Simulation summary

| compound | space group | theory | result |
|---|---|---|---|
| HfAu2Al | #194 | PET-OMat-S (machine-learned potential) | unit cell volume (Z = 2) 148.1 Å³ |
| LaSbO4 | #15 | HSE06 | unit cell volume (Z = 4) 333.3 Å³ |